Simulation summary

[AMSET without the carriers' screening of phonons (r2SCAN's bands fitted to HSE06's, with spin-orbit coupling)] orthorhombic ordered Sn0.875Ge0.125O2 (space group Immm): μn at 900 K from AMSET = 26 cm²/Vs, AMSET power factor at 900 K and optimal electron doping = 2.8 μW/(cm K²), Seebeck coefficient calculated with AMSET at 900 K and an electron concentration of 10¹⁹ cm⁻³ = -239 μV/K, maximum n-type thermoelectric figure of merit at 900 K for an assumed κL = 0.20, electron mobility μe at 900 K along the second-highest-mobility axis (AMSET) = 23 cm²/Vs, electron POP scattering rate at 900 K (undoped crystal) = 268.1 per ps